filled skutterudite CaFe4P12 by DFT-r2SCAN -> site-resolved magnetic moment (Ca) -0.04 μ_B, site-resolved magnetic moment (Fe) 0.42 μ_B
AsNO (I212121) by DFT-r2SCAN -> density 3.911 g/cm3, average nearest-neighbor distance 1.744 Å, unit-cell edge length a 4.789 Å, b-axis lattice constant 5.092 Å, cell length c 7.308 Å, average As-site bond length (4 nearest neighbors) 1.748 Å
Bi3ScO7 (C2221) by r2SCAN with spin–orbit coupling (remark: The undoped crystal's own electrons and holes change the coefficient by 10 μV/K or more up to 10²⁰ per cm³ at 300 K, up to 10²¹ at 600 K and up to 10²¹ at 900 K, and the second set's often at heavier doping and lower temperature too. Those values, of which some even have their sign reversed, hang on the overlap, and on giving electrons and holes the same relaxation time. r2SCAN can close a real gap. HSE06 gives these bands a gap of 0.12 eV) -> intrinsic S at T = 300 K (DOS scattering model) -30 μV/K, intrinsic S at T = 600 K (DOS scattering model) -25 μV/K, intrinsic S at T = 900 K (DOS scattering model) -17 μV/K
SrSnP (P4/nmm), electrons by HSE06 with spin–orbit coupling -> S (300 K, doping 1e+18 cm⁻³) -2 μV/K, S (300 K, doping 1e+19 cm⁻³) -2 μV/K, S (300 K, doping 1e+20 cm⁻³) -2 μV/K
Ag5Al3 (Pmm2) by DFT-r2SCAN -> V/N 17 Å³ per atom
(10-1) C6H6O4 surface (P21/m), outermost layer O (out of CO2), subsurface O, H, CO (out of CO2) and C2H by r2SCAN+rVV10 -> displacement of surface oxygen atoms away from the middle of the slab -0.04 Å
Sc2Pt3CuSi4 (P-4m2) by DFT-r2SCAN (remark: metallic, and in good metals electrons carry most of the heat) -> Pugh's ratio B/G 3.33, speed of sound (longitudinal) 5.03 km s⁻¹, transverse speed of sound 2.33 km s⁻¹, mean sound velocity vm 2.63 km s⁻¹, T_Debye 311 K, lower limit of lattice thermal conductivity 0.85 W/(m K)
PtS2 (R-3m), holes by HSE06 with spin–orbit coupling -> S (300 K, doping 1e+18 cm⁻³) 678 μV/K, S (300 K, doping 1e+19 cm⁻³) 480 μV/K, S (300 K, doping 1e+20 cm⁻³) 284 μV/K, S (300 K, doping 1e+21 cm⁻³) 107 μV/K
Ca2MgAl (P4/mmm) by DFT-r2SCAN -> bare conduction-electron plasma energy Ep 4.74 eV, lowest bare plasma energy over all polarisations 4.54 eV, position of the lowest plasmon resonance 10.89 eV, −Re(ε)/Im(ε) at a wavelength of 633 nm 0.60, absorptance averaged over the solar spectrum in the opaque limit 33 %, luminous transmittance of a 10 nm thick film 36 %
BiTaO4 (I41/a), electrons by HSE06 with spin–orbit coupling -> S (600 K, doping 1e+18 cm⁻³) -810 μV/K, S (600 K, doping 1e+19 cm⁻³) -611 μV/K, S (600 K, doping 1e+20 cm⁻³) -413 μV/K, S (600 K, doping 1e+21 cm⁻³) -217 μV/K
h-BaTiO3, missing Ti atom (v_Ti), 4f site at (1/3, 2/3, 0.65) by r2SCAN with HSE06 band edges (remark: The perfect crystal gains by a distortion that a defect or a carrier set off in another calculation, so it is probably unstable at 0 K, and these numbers are for the undistorted form) -> number of unpaired electrons in the +2 charge state 0.00, number of unpaired electrons in the +1 charge state 1, number of unpaired electrons in the 0 charge state 0.00, number of unpaired electrons in the -4 charge state 0.00
Pb3GeO8 (Immm) by hybrid HSE06, quasi-harmonic to first order -> orientationally averaged CLTE at T = 300 K calculated with HSE06 7.2 10⁻⁶/K, HSE06 mean CLTE, 300 K to 1000 K 8.5 10⁻⁶/K, average Grüneisen parameter at 300 K (HSE06) 1.26, HSE06 thermal pressure coefficient at 300 K 3.20 MPa/K, linear thermal expansion coefficient along the a axis at 300 K (HSE06) 0.3 10⁻⁶/K, axial TEC (1/b)(db/dT) at 300 K from HSE06 11.9 10⁻⁶/K
RuRhAl2 (Fm-3m) by DFT-r2SCAN -> perceptual lightness L* 68, CIELAB a* -1, b* value -1, chroma in the CIE L*a*b* colour space 2
ScRhF6 (R-3), interstitial Rh (Rh_i), in the growth environment that most promotes this defect by r2SCAN with HSE06 band edges -> energy of formation for net charge +2 with the electron chemical potential at the VBM -0.25 eV, energy of formation for net charge 0 with the electron chemical potential at the VBM 3.83 eV, energy of formation for net charge -1 with the electron chemical potential at the VBM 7.62 eV
Zr4GaSn (P4/mcc) by DFT-r2SCAN -> V/N 22 Å³ per atom
6H SiC (0001)B/GaN (10-10) (P63mc) by r2SCAN+rVV10 -> work of separation per unit area 3.07 J/m^2, shortest distance across the interface 1.61 Å
pyrite-type PtP2, T/K = 300 by DFT-r2SCAN -> 3rd-order/2nd-order force ratio in percent for thermal displacements with classical statistics 10, four-phonon scattering as a percentage of all scattering of heat-carrying phonons 3, tunnelling contribution as a percentage of thermal conductivity 0.00
a-Si0.09B0.66N0.25 (2.382 g/cm3) by r2SCAN+rVV10 (remark: a learned potential made the glass) -> Young's modulus 236.011 GPa, ⟨CN⟩ 4.263, mean bond length ⟨d⟩ 1.712 Å, ΔEf -0.262 eV/atom, pressure P -0.778 GPa
MgPt9In2 (P4/mmm) by DFT-r2SCAN -> perceptual lightness L* 86, CIELAB a* -5, b* value 5, chroma in the CIE L*a*b* colour space 8
CuMgVO4 (Cmcm) by Meep, on r2SCAN+U with the gap of HSE06 -> extinction ratio of the wire grid at 365 nm 8.2 dB, optical transmission through the wire-grid polarizer (WGP) at 365 nm 80 %
NaMgZnAlTe4 (Pc) by DFT-r2SCAN -> bulk modulus B0 35 GPa
Y6C2O2N (C2/m) by DFT-r2SCAN -> N 2p electron count per atom (filled states) 4.2, barycentre of the filled part of the N 2p band referenced to the Fermi energy -3.49 eV
NaScS2 (R-3m) by DFT-HSE06 -> formation energy -1.9 eV/atom
kesterite-type Cu2ZnSiSe4 by DFT-HSE06 -> calculated smallest direct band-gap energy Eg,dir 1.93 eV, calculated band gap with SOC 1.90 eV [measured: Cu2ZnSiSe4 (orthorhombic, wurtzite-derived, Pmn21): band gap = 2.2 eV; Cu2ZnSiSe4 (wurtz-stannite, Pmn21): smallest direct gap = 2.35 eV (300 K)]